Computed values

| Compound | Space group | Functional | Remark | Total magnetic moment [μB/formula unit] |
|---|---|---|---|---|
| V2Nb2ZrO6 | Cmcm | r²SCAN+U | - | 0.00 |
| Co4ReTi | F-43m | DFT (r2SCAN) | another spin order may be lower | 7.19 |
| W2ScCuO8 | P1 | DFT (r2SCAN) | - | 0.00 |
| Cr2RbF6 | P4mm | r²SCAN+U | - | 0.00 |
| GeOF2 | Pnnm | r²SCAN+rVV10 | - | 0.00 |
| Ni2FeMo | I-4m2 | DFT (r2SCAN) | - | 1.0 |
| NbLiN2 | I41/amd | DFT (r2SCAN) | - | 0.00 |
| AlGaP2 | P-4m2 | r²SCAN+rVV10 | - | 0.00 |
| Bi3NdO4Cl4 | Pmm2 | DFT (r2SCAN) | 4f moments left out | 0.00 |
| GaFeBi2O6 | P1 | DFT (r2SCAN) | - | 0.00 |
| NiFrI3 | P63/mmc | r²SCAN+U+rVV10 | - | 0.00 |
| YCrTeO6 | P-31c | r²SCAN+U | - | 0.00 |
| L12 Ni3Ge | Pm-3m | DFT (r2SCAN) | - | 0.00 |
| Al2OC2N4 | P63/mmc | DFT (r2SCAN) | - | 0.00 |
| CoIO4 | Pnma | DFT (r2SCAN) | - | 0.00 |
| FeWCl5 | C2/m | r²SCAN+U+rVV10 | - | 0.00 |